DFT results

At the r²SCAN level, AlSc [Pbcm, No. 57] shows a ΔE_hull of 19 meV/atom, an E_coh of 4.27 eV per atom, a density of states at the Fermi energy of 0.79 per eV per atom, an unrenormalised electronic heat capacity coefficient of 3.74 mJ/(mol K²) and a density ρ of 3.00 g/cm3. According to r²SCAN, AlGaHfZn [Pmmm, No. 47] has a ΔE_hull of 2 meV/atom, an E_coh of 3.99 eV per atom, a density of states at the Fermi energy of 0.22 per eV per atom, an unrenormalised electronic heat capacity coefficient of 2.12 mJ/(mol K²), a density ρ of 8.73 g/cm3 and a DFT+SOC formation energy of -0.424 eV per atom. At the r2SCAN+rVV10 level, Bi₂EuMg₅Sb₂ [P3̄m1, No. 164] shows a ΔE_hull of 0.0 meV/atom, an E_coh of 2.83 eV per atom, a density of states at the Fermi energy of 0.06 per eV per atom, an unrenormalised electronic heat capacity coefficient of 1.3 mJ/(mol K²), a density ρ of 5.48 g/cm3 and a DFT+SOC formation energy of -0.595 eV per atom. According to r²SCAN, AuIr₃La₂Sn₄ [P4̄m2, No. 115] has a ΔE_hull of 47 meV/atom, an E_coh of 5.22 eV per atom, a density of states at the Fermi energy of 0.55 per eV per atom, an unrenormalised electronic heat capacity coefficient of 12.9 mJ/(mol K²), a density ρ of 11.24 g/cm3 and a DFT+SOC formation energy of -0.645 eV per atom. According to r²SCAN, CoPdV₆ [Pm3̄, No. 200] has a ΔE_hull of 26 meV/atom, an E_coh of 4.74 eV per atom, a density of states at the Fermi energy of 0.97 per eV per atom, an unrenormalised electronic heat capacity coefficient of 18.24 mJ/(mol K²) and a density ρ of 7.51 g/cm3. According to r²SCAN, PdPt₅Sc₄ [C2/m, No. 12] has a ΔE_hull of 38 meV/atom, an E_coh of 6.04 eV per atom, a density of states at the Fermi energy of 0.52 per eV per atom, an unrenormalised electronic heat capacity coefficient of 12.3 mJ/(mol K²), a density ρ of 11.86 g/cm3 and a DFT+SOC formation energy of -1.151 eV per atom. According to r²SCAN, HgPdSm [P6̄2m, No. 189] (remark: 4f levels left out) has a ΔE_hull of 0.0 meV/atom, a density of states at the Fermi energy of 0.69 per eV per atom, an unrenormalised electronic heat capacity coefficient of 4.89 mJ/(mol K²), a density ρ of 11.44 g/cm3 and a DFT+SOC formation energy of -0.792 eV per atom. At the r²SCAN level, Ag₂Si₂Tb [I4/mmm, No. 139] shows a ΔE_hull of 0.0 meV/atom, a density of states at the Fermi energy of 0.19 per eV per atom, an unrenormalised electronic heat capacity coefficient of 2.25 mJ/(mol K²) and a density ρ of 7.79 g/cm3. At the r²SCAN level, CaPtGeSi2 [I4mm] shows a ΔE_hull of 56 meV/atom, an E_coh of 4.84 eV per atom, a density of states at the Fermi energy of 0.27 per eV per atom, an unrenormalised electronic heat capacity coefficient of 3.15 mJ/(mol K²), a density ρ of 6.59 g/cm3 and a DFT+SOC formation energy of -0.640 eV per atom. According to r²SCAN, AuBiNb [I4/mmm, No. 139] has a ΔE_hull of 42 meV/atom, an E_coh of 4.13 eV per atom, a density of states at the Fermi energy of 0.50 per eV per atom, an unrenormalised electronic heat capacity coefficient of 3.57 mJ/(mol K²), a density ρ of 12.58 g/cm3 and a DFT+SOC formation energy of -0.040 eV per atom. According to r²SCAN, NbNi6Al [P-6m2] has a ΔE_hull of 52 meV/atom, an E_coh of 5.06 eV per atom, a density of states at the Fermi energy of 0.31 per eV per atom, an unrenormalised electronic heat capacity coefficient of 5.76 mJ/(mol K²) and a density ρ of 8.52 g/cm3. According to r²SCAN, Mg6AgIn [P-6m2] has a ΔE_hull of 19 meV/atom, an E_coh of 2.04 eV per atom, a density of states at the Fermi energy of 0.29 per eV per atom, an unrenormalised electronic heat capacity coefficient of 5.52 mJ/(mol K²) and a density ρ of 3.65 g/cm3. At the r2SCAN+rVV10 level, Ba7BiSe5 [Cmcm] shows a ΔE_hull of 27 meV/atom, an E_coh of 4.49 eV per atom, a density of states at the Fermi energy of 0.13 per eV per atom, an unrenormalised electronic heat capacity coefficient of 3.9 mJ/(mol K²), a density ρ of 5.15 g/cm3 and a DFT+SOC formation energy of -2.050 eV per atom. According to r²SCAN, AgPd₅Se [P4/mmm, No. 123] has a ΔE_hull of 2 meV/atom, an E_coh of 3.84 eV per atom, a density of states at the Fermi energy of 0.38 per eV per atom, an unrenormalised electronic heat capacity coefficient of 6.30 mJ/(mol K²) and a density ρ of 10.53 g/cm3. According to r²SCAN, CaGa₃Mg₉ [C2/m, No. 12] has a ΔE_hull of 44 meV/atom, an E_coh of 2.13 eV per atom, a density of states at the Fermi energy of 0.42 per eV per atom, an unrenormalised electronic heat capacity coefficient of 13.0 mJ/(mol K²) and a density ρ of 2.76 g/cm3. According to r²SCAN, InNi₄Zn₃ [R3̄m, No. 166] has a ΔE_hull of 62 meV/atom, an E_coh of 3.36 eV per atom, a density of states at the Fermi energy of 0.59 per eV per atom, an unrenormalised electronic heat capacity coefficient of 11.04 mJ/(mol K²) and a density ρ of 9.06 g/cm3. At the r2SCAN+rVV10 level, AsTeTh [P4/nmm, No. 129] shows a ΔE_hull of 12 meV/atom, an E_coh of 5.34 eV per atom, a density of states at the Fermi energy of 0.21 per eV per atom, an unrenormalised electronic heat capacity coefficient of 1.50 mJ/(mol K²), a density ρ of 8.80 g/cm3 and a DFT+SOC formation energy of -1.367 eV per atom. At the r²SCAN level, B₆MgMn₂ [Immm, No. 71] shows a ΔE_hull of 71 meV/atom, an E_coh of 5.28 eV per atom, a density of states at the Fermi energy of 0.29 per eV per atom, an unrenormalised electronic heat capacity coefficient of 6.12 mJ/(mol K²) and a density ρ of 4.15 g/cm3. According to r²SCAN, Fe₂Lu [P6₃/mmc, No. 194] has a ΔE_hull of 20 meV/atom, an E_coh of 4.60 eV per atom, a density of states at the Fermi energy of 0.97 per eV per atom, an unrenormalised electronic heat capacity coefficient of 6.87 mJ/(mol K²) and a density ρ of 10.06 g/cm3. According to r²SCAN, Ca₂InIr₄Sn₃ [P4̄m2, No. 115] has a ΔE_hull of 36 meV/atom, an E_coh of 4.97 eV per atom, a density of states at the Fermi energy of 0.42 per eV per atom, an unrenormalised electronic heat capacity coefficient of 9.8 mJ/(mol K²), a density ρ of 10.25 g/cm3 and a DFT+SOC formation energy of -0.464 eV per atom. According to r²SCAN, Nd3Zn11 [Immm] has a ΔE_hull of 11 meV/atom, a density of states at the Fermi energy of 0.46 per eV per atom, an unrenormalised electronic heat capacity coefficient of 15.1 mJ/(mol K²) and a density ρ of 7.41 g/cm3. According to r²SCAN, CFe₂PY [Cmcm, No. 63] has a ΔE_hull of 115 meV/atom, an E_coh of 5.52 eV per atom, a density of states at the Fermi energy of 0.22 per eV per atom, an unrenormalised electronic heat capacity coefficient of 2.60 mJ/(mol K²) and a density ρ of 6.09 g/cm3. At the r²SCAN level, Cr5Te2Se6 [C2/m] shows a ΔE_hull of 40 meV/atom, an E_coh of 3.55 eV per atom, a density of states at the Fermi energy of 0.32 per eV per atom, an unrenormalised electronic heat capacity coefficient of 9.8 mJ/(mol K²), a density ρ of 5.88 g/cm3 and a DFT+SOC formation energy of -0.691 eV per atom. According to r2SCAN+rVV10, AuSb₄Te₇ [P3̄m1, No. 164] has a ΔE_hull of 22 meV/atom, an E_coh of 2.81 eV per atom, a density of states at the Fermi energy of 0.29 per eV per atom, an unrenormalised electronic heat capacity coefficient of 8.0 mJ/(mol K²), a density ρ of 7.05 g/cm3 and a DFT+SOC formation energy of -0.087 eV per atom. At the r²SCAN level, Ga₃Pt₄ScY₂ [P4̄m2, No. 115] shows a ΔE_hull of 75 meV/atom, an E_coh of 5.45 eV per atom, a density of states at the Fermi energy of 0.56 per eV per atom, an unrenormalised electronic heat capacity coefficient of 13.2 mJ/(mol K²), a density ρ of 10.66 g/cm3 and a DFT+SOC formation energy of -1.082 eV per atom. According to r²SCAN, Na₁₅Sn₄ [I4̄3d, No. 220] has a ΔE_hull of 0.0 meV/atom, an E_coh of 1.75 eV per atom, a density of states at the Fermi energy of 0.57 per eV per atom, an unrenormalised electronic heat capacity coefficient of 25.5 mJ/(mol K²), a density ρ of 2.44 g/cm3 and a DFT+SOC formation energy of -0.216 eV per atom. At the r²SCAN level, C₂PrRh [Amm2, No. 38] shows a ΔE_hull of 11 meV/atom, a density of states at the Fermi energy of 0.18 per eV per atom, an unrenormalised electronic heat capacity coefficient of 1.72 mJ/(mol K²) and a density ρ of 7.57 g/cm3. According to r²SCAN, WCoB [P21/m] has a ΔE_hull of 44 meV/atom, an E_coh of 6.62 eV per atom, a density of states at the Fermi energy of 0.46 per eV per atom, an unrenormalised electronic heat capacity coefficient of 3.21 mJ/(mol K²), a density ρ of 13.87 g/cm3 and a DFT+SOC formation energy of -0.314 eV per atom. Experimentally, WCoB (Pnma) has a density of 13.69 g/cm³. At the r²SCAN level, Au₂ScZn₂Zr [P3̄m1, No. 164] shows a ΔE_hull of 38 meV/atom, an E_coh of 3.84 eV per atom, a density of states at the Fermi energy of 0.54 per eV per atom, an unrenormalised electronic heat capacity coefficient of 7.62 mJ/(mol K²), a density ρ of 10.32 g/cm3 and a DFT+SOC formation energy of -0.616 eV per atom. At the r²SCAN level, Mg3AuZn2 [P4/mmm] shows a ΔE_hull of 81 meV/atom, an E_coh of 2.17 eV per atom, a density of states at the Fermi energy of 0.29 per eV per atom, an unrenormalised electronic heat capacity coefficient of 4.08 mJ/(mol K²), a density ρ of 6.37 g/cm3 and a DFT+SOC formation energy of -0.262 eV per atom. According to r²SCAN, Ag₄InZn₄ [I4/mmm, No. 139] has a ΔE_hull of 64 meV/atom, an E_coh of 2.19 eV per atom, a density of states at the Fermi energy of 0.25 per eV per atom, an unrenormalised electronic heat capacity coefficient of 5.22 mJ/(mol K²) and a density ρ of 9.06 g/cm3. At the r²SCAN level, FeSeTe [Pmn2₁, No. 31] shows a ΔE_hull of 114 meV/atom, an E_coh of 3.32 eV per atom, a density of states at the Fermi energy of 0.31 per eV per atom, an unrenormalised electronic heat capacity coefficient of 2.16 mJ/(mol K²), a density ρ of 6.51 g/cm3 and a DFT+SOC formation energy of -0.158 eV per atom.